When ZnHgO₂ (R-3m) is calculated with HSE06, the E_form is -0.82 eV atom⁻¹.

When Y₂PbSi₂S₈ (Cc) is calculated with r2SCAN, the E_form is -1.40 eV atom⁻¹.

When a random alloy of Lu0.25Bi0.75VO4 (I41/a) is calculated with r2SCAN, the E_form is -2.39 eV atom⁻¹.

When argyrodite-type Cu₇PS₆ (P2₁3) is calculated with r2SCAN, the E_form is -0.26 eV atom⁻¹.